{"compound": "CuxAg1−xAlS2 (x = 0.125)", "space_group": "No. 122", "system": "random mixed crystal", "method": "HSE", "calculated band gap with spin-orbit coupling [eV]": 2.98}
{"compound": "Cs2RbOCl", "space_group": "No. 63", "method": "r²SCAN+rVV10", "quadrupole coupling size (Rb) [MHz]": 42.0, "highest NQR line (Rb) [MHz]": 22.4, "field gradient Vzz (O) [×10²¹ V/m²]": 1.81, "field gradient's asymmetry (O)": 0.20, "quadrupole coupling size (O) [MHz]": 1.12, "highest NQR line (O) [MHz]": 0.334}
{"compound": "TaSnSSe3", "space_group": "No. 156", "method": "HSE06+D3(BJ)", "volume [Å³/atom]": 21.5}
{"compound": "Fe5B3", "space_group": "I4/mcm", "method": "r²SCAN", "bulk modulus [GPa]": 228}
{"compound": "BaSn2O3 (barium tin oxide)", "space_group": "No. 52", "method": "r²SCAN", "calculated band gap [eV]": 1.13}
{"compound": "ScTi2Pt2In3 intermetallic", "space_group": "No. 38", "method": "r²SCAN", "absorption of a small sphere in water (400 to 700 nm) [μm²/μm³]": 14, "absorption of a small sphere in water (700 to 1350 nm) [μm²/μm³]": 4.0}
{"compound": "MgZnO2 (magnesium zinc oxide)", "space_group": "No. 26", "system": "neutral zinc interstitial (Zn_i), supercell size: 32 atoms, reference: pure elements", "method": "HSE", "remark": "doubtful: it includes the strain energy of another functional's geometry", "formation energy [eV]": 4.83}
{"compound": "Ti3WCo2 intermetallic", "space_group": "No. 123", "method": "EAM (force field)", "elastic constant C44 [GPa]": 93.97, "Poisson's ratio (Hill average)": 0.339, "longitudinal speed of sound in a polycrystal [km/s]": 5.268, "transverse speed of sound in a polycrystal [km/s]": 2.600, "elastic Debye temperature [K]": 351.0}
{"compound": "Cr2MoMn intermetallic", "space_group": "No. 166", "method": "GGA-PBEsol", "remark": "doubtful", "elastic constant C13 [GPa]": 143.4, "elastic constant C33 [GPa]": 352.6, "elastic constant C44 [GPa]": 127.5, "highest zone-centre vibration of the computed cell [cm⁻¹]": 271.5, "Poisson's ratio (Hill average)": 0.268, "longitudinal speed of sound in a polycrystal [km/s]": 6.508}
{"compound": "Cu2CrSe4", "space_group": "I-42m", "system": "+2% uniaxial strain along [001], other dimensions held", "method": "rev-vdW-DF2", "remark": "doubtful: the gap is so narrow that the bands may be crossed or inverted", "calculated band gap [eV]": 0.07}
{"compound": "B4N3P", "space_group": "Cm", "method": "GFN1-xTB (tight binding)", "lowest optical phonon at the zone centre (negative if imaginary) [cm⁻¹]": 299.1}
{"compound": "Cd3ZnTe4", "space_group": "I-42m", "system": "holes", "method": "r²SCAN with spin–orbit coupling", "Seebeck coefficient at 600 K (doping 1e+18 per cm³) [μV/K]": 563, "Seebeck coefficient at 600 K (doping 1e+19 per cm³) [μV/K]": 366, "Seebeck coefficient at 600 K (doping 1e+20 per cm³) [μV/K]": 181, "Seebeck coefficient at 600 K (doping 1e+21 per cm³) [μV/K]": 63}
{"compound": "KTc(SO4)2", "space_group": "R-3", "method": "r²SCAN", "effective density of valence states at 300 K [per cm³]": 6.7e+20, "distance to the valence top of the other spin [eV]": 0.78}
{"compound": "Cs4BiCu6SbF22", "space_group": "No. 1", "method": "r²SCAN+U", "remark": "the magnetic order is undecided", "largest atomic moment [μB]": 0.82, "magnetisation [T]": 0.04, "lead of parallel spins over the best other order [meV per magnetic atom]": -15}
{"compound": "CaMgAg4Al2", "space_group": "R-3m", "method": "r²SCAN", "absorption of a small sphere in water (400 to 700 nm) [μm²/μm³]": 23, "absorption of a small sphere in water (700 to 1350 nm) [μm²/μm³]": 3.2}
{"compound": "TiFePdGa", "space_group": "F-43m", "method": "r²SCAN", "nearest neighbours (Pd–Ga) [Å]": 2.62, "nearest neighbours (Ti–Fe) [Å]": 2.62}
{"compound": "Tl4CdV5O15Cl", "space_group": "P4", "method": "r²SCAN", "elastic constant (C11) [GPa]": 103, "elastic constant (C12) [GPa]": 51.1, "elastic constant (C13) [GPa]": 23.0, "elastic constant (C33) [GPa]": 26.3, "elastic constant (C44) [GPa]": 13.4, "elastic constant (C66) [GPa]": 26.1}
{"compound": "MgCoO3 (magnesium cobalt oxide)", "space_group": "No. 62", "method": "r²SCAN+U", "magnetisation [T]": 0.27}
{"compound": "Cu2ZnSnS4 (copper zinc tin sulfide)", "space_group": "No. 121", "method": "optB88-vdW", "lowest optical phonon at the zone centre (negative if imaginary) [cm⁻¹]": 53.56}
{"compound": "Mg4Rh3Cu intermetallic", "space_group": "No. 139", "method": "GGA-PBEsol", "lowest optical phonon at the zone centre (negative if imaginary) [cm⁻¹]": 95.16}
{"compound": "Zr2Rh2GaAl", "space_group": "P-6m2", "method": "MACE-MPA-0 (machine-learned potential)", "volume [Å³/atom]": 17.1}
{"compound": "Ca3CuIn3Ge2 (calcium copper indium germanide)", "space_group": "No. 189", "method": "r²SCAN", "elastic constant (C11) [GPa]": 107, "elastic constant (C12) [GPa]": 33.9, "elastic constant (C13) [GPa]": 30.0, "elastic constant (C33) [GPa]": 109, "elastic constant (C44) [GPa]": 46.4}
{"compound": "(100) CdHg4STe4 surface", "space_group": "No. 44", "system": "slab thickness = 4.5 Å", "method": "r²SCAN", "surface energy [J/m2]": 0.15}
{"compound": "Ca6PdSb2 (calcium palladium antimonide)", "space_group": "No. 189", "method": "r²SCAN+rVV10", "plasma frequency [eV]": 1.55, "rms Fermi velocity [×10⁵ m/s]": 2.41, "resistivity times mean free path [×10⁻¹⁶ Ω m²]": 59.2, "lowest plasma frequency [eV]": 0.89, "highest plasma frequency [eV]": 2.36, "resistivity times mean free path along best axis [×10⁻¹⁶ Ω m²]": 30.2}